Calculated properties

Sr4As2O (001) deposited on Ag2ZnSnS4 (001) by r²SCAN+rVV10 -> work of separation 1.06 J m⁻², shortest nearest-neighbour distance across the interface 2.48 Å, interfacial dipole energy -0.75 eV
Fd-3m NdMg2(110) on F-43m BAs(110) by r²SCAN+rVV10 (remark: this method failed a lab check: work of separation) -> work of separation 2.55 J m⁻²
Cmc21 Rb2S3(100) on F-43m ZnTe(110) by r²SCAN+rVV10 -> work of separation 0.553 J m⁻², shortest nearest-neighbour distance across the interface 2.37 Å, interfacial dipole energy -1.06 eV
ZnCl2 (010) deposited on Ge (100) by r²SCAN+rVV10 -> work of separation 0.837 J m⁻², shortest nearest-neighbour distance across the interface 2.20 Å, interfacial dipole energy 0.900 eV